Formula & Symmetry & System & Functional & Remark & Conduction-band effective mass [m_e] \\
\hline
Na2AlGaS4 & I-42m & - & r²SCAN & - & 0.28 \\
Y3Al3Cr2O12 & Ia-3d & - & r²SCAN+U & - & 4.90 \\
Hf$_3$Br$_2$Cl$_4$ & P3m1 & - & LDA & - & 0.57 \\
GaAl$_3$B$_2$P$_6$ & P3m1 & - & r²SCAN+D3(BJ) & doubtful & 0.28 \\
GaAl$_7$P$_2$As$_6$ & Pm & (100) biaxial strain, ε$_∥$ = +2%, ε$_⊥$ = 0 & r²SCAN & - & 0.22 \\
LuOI & P4/nmm & - & r²SCAN+rVV10 & - & 2.00 \\
Bi2 Ce1 K3 Se6 & C2/m, No. 12 & - & r²SCAN+rVV10 & - & 1.20 \\
Ag$_3$CrO$_4$F & P$\bar{4}$3m & - & r²SCAN & - & 2.80 \\
AgAl$_2$O$_2$(PO$_4$) & C2/c & - & r²SCAN & - & 0.53 \\
Hg$_6$TeS$_3$Se$_2$ & - & freestanding sheet, under an in-plane biaxial strain of +2.4% & GGA-PBEsol & - & 0.21 \\
(C$_8$H$_{14}$N$_2$)Cl$_2$ & P$\bar{1}$ & - & r²SCAN+rVV10 & - & 2.80 \\
Ca2 N5 Nb1 W1 & Cmc2$_{1}$, No. 36 & - & r²SCAN & - & 1.50 \\
Fe$_{11}$Ga$_{13}$O$_{32}$ & P$\bar{1}$ & - & r²SCAN+U & - & 5.20 \\
CdAl2GeSbAs3 & Cm & - & GGA-PBEsol & doubtful & 0.06 \\
Dy$_3$BeCrS$_7$ & P6$_3$ & - & r²SCAN & - & 3.10 \\
Sm$_3$Cu$_3$Sb$_4$ & I$\bar{4}$3d & - & r²SCAN & - & 0.26 \\
K$_2$NaNbOF$_5$ & I4mm & - & r²SCAN & - & 21.00 \\
CH$_8$N$_4$O$_4$S & P$\bar{1}$ & 0.5 GPa & optB88-vdW & doubtful & 5.99 \\
LiScI4 & P2/m & - & LDA & doubtful & 0.77 \\
InBiS & C2/m & - & MS1 & - & 0.12 \\
Pd$_2$GeS$_6$ & C2/m & - & r²SCAN & - & 0.76 \\
C$_{22}$H$_{14}$O$_3$ & P$\bar{1}$ & - & r²SCAN+rVV10 & - & 11.00 \\
BiScS$_3$ & R3c & - & r²SCAN & - & 1.00 \\
CdP$_2$ & I4$_1$22 & - & r²SCAN & - & 0.32 \\
C$_8$H$_{16}$N$_2$O$_8$S$_2$ & P$\bar{1}$ & - & HSE06+D3 & doubtful: the result may have an error that comes from the set-up or the analysis & 3.94 \\
MgZn5CdO7 & Cm & - & GGA-PBEsol & - & 0.14 \\
RbPbTmBr$_6$ & P312 & - & r²SCAN+rVV10 & - & 2.00 \\
CsAgVBr6 & C2 & - & r²SCAN+U+rVV10 & - & 12.00 \\
NaSrIrH$_6$ & P3m1 & - & GGA-PBEsol & - & 0.90 \\
C$_{10}$H$_8$N$_2$ & P2$_1$/c & uniaxial strain ε = +2% along [001] & r²SCAN+D3(BJ) & - & 4.24 \\
InGaSe$_3$ & P6$_1$ & - & r²SCAN+rVV10 & - & 0.17 \\
CsCdInF$_6$ & Imma & - & r²SCAN & - & 0.53 \\